First-principles data

Calculations on a neutral Zr-on-Mo antisite in ZrMoS4 (P-6m2) (24-atom cell) with rev-vdW-DF2 (remark: doubtful: the average over energy may be far from the value at the Fermi level itself, and can even change the other way) yield a mean density of states in a window of roughly ±0.4 eV centred on E_F of 0.395 states/eV per atom.
Calculations on Ca3Pd2H7 (I4/mmm) with r2SCAN+rVV10 yield a ħω_p,max − ħω_p,min of 4.75 eV.
Calculations on cubic aluminum phosphide (under +3.6% shear between [110] and [001]) with DFT-PBEsol yield a polycrystalline P-wave velocity of 7.923 km s⁻¹, a polycrystalline transverse sound velocity of 4.421 km s⁻¹ and a Debye temperature Θ_D from the average sound velocity of 536.0 K. Experimentally, unstrained AlP (F-43m) has a Debye temperature of 687 K (300 K).
With DFT-PBE, we obtain for MoOsB2C (P63mc) a net spin moment of 0.00 μB per atom.
With DFT-HSE06, we obtain for rock-salt barium sulfide (Fm-3m) ((001) plane strained biaxially by +2.4%, remaining dimensions unchanged) a theoretical min. direct gap of 3.350 eV. In the lab, unstrained BaS (NaCl structure, Fm-3m) shows a smallest direct gap of 3.94 eV (2 K, at X).
With DFT-r2SCAN, we obtain for Zr3Cd (P4/mmm) (spin-unpolarized) an atomic volume of 22.6 A^3/atom.
Calculations on Hf2Nb5Ag (P4/mmm) with DFT-r2SCAN yield a D_calc of 10.22 g/cm3, an energy relative to competing phases of 25 meV atom⁻¹, an atomisation energy per atom of 5.98 eV/atom and a total DOS at the Fermi energy of 1.03 per eV per atom.
Calculations on Ba2IrPdI (P-6m2) with r2SCAN+rVV10 yield a D_calc of 7.23 g/cm3, an atomisation energy per atom of 4.51 eV/atom and a total DOS at the Fermi energy of 0.23 per eV per atom.